First-principles data

HSE06 gives BiIrO4 (P21/c) a sizes of the largest moments within atomic spheres (Ir) of 0.72 μB and a sizes of the largest moments within atomic spheres (O) of 0.23 μB.